Calculated properties

- BaMgSnS4 [Fdd2]: r2SCAN + spin-orbit coupling valence spin splitting 0.00 meV, conduction spin splitting 0.00 meV
- CsAsH2 [Pmmn]: r2SCAN + spin-orbit coupling valence spin splitting 0.00 meV, valence spin splitting coefficient α 0.00 eV Å, conduction spin splitting 0.00 meV, conduction spin splitting coefficient α 0.00 eV Å
- NaZn(BH4)3 [P2_1/c]: r2SCAN + spin-orbit coupling valence spin splitting 0.00 meV, valence spin splitting coefficient α 0.00 eV Å, conduction spin splitting 0.00 meV, conduction spin splitting coefficient α 0.00 eV Å
- RbLaW2O8 [C2/m]: r2SCAN + spin-orbit coupling valence spin splitting 0.00 meV, valence spin splitting coefficient α 0.00 eV Å, conduction spin splitting 0.00 meV, conduction spin splitting coefficient α 0.00 eV Å
- SnSe5 [C2/m]: r2SCAN + spin-orbit coupling valence spin splitting 0.00 meV, valence spin splitting coefficient α 0.00 eV Å, conduction spin splitting 0.00 meV, conduction spin splitting coefficient α 0.00 eV Å
- K2B2Se7 [C2/c]: r2SCAN + spin-orbit coupling valence spin splitting 0.00 meV, valence spin splitting coefficient α 0.00 eV Å, conduction spin splitting 0.00 meV, conduction spin splitting coefficient α 0.00 eV Å
- SrIn2As2O7 [R32]: r2SCAN + spin-orbit coupling valence spin splitting 0.00 meV, conduction spin splitting 0.00 meV
- C4N5S3Cl3 [P2_1/m]: r2SCAN + spin-orbit coupling valence spin splitting 0.00 meV, valence spin splitting coefficient α 0.00 eV Å, conduction spin splitting 0.00 meV, conduction spin splitting coefficient α 0.00 eV Å
- Rb3ICl2 [P-3m1]: r2SCAN + spin-orbit coupling valence spin splitting 0.00 meV, valence spin splitting coefficient α 0.00 eV Å, conduction spin splitting 0.00 meV, conduction spin splitting coefficient α 0.00 eV Å
- Hg2PBrCl [C2/m]: r2SCAN + spin-orbit coupling valence spin splitting 0.00 meV, valence spin splitting coefficient α 0.00 eV Å, conduction spin splitting 0.00 meV, conduction spin splitting coefficient α 0.00 eV Å
- CsRbI2 [P4/mmm]: r2SCAN + spin-orbit coupling valence spin splitting 0.00 meV, valence spin splitting coefficient α 0.00 eV Å, conduction spin splitting 0.00 meV, conduction spin splitting coefficient α 0.00 eV Å
- LiLaS2 [P2_1/c]: r2SCAN + spin-orbit coupling valence spin splitting 0.00 meV, valence spin splitting coefficient α 0.00 eV Å, conduction spin splitting 0.00 meV, conduction spin splitting coefficient α 0.00 eV Å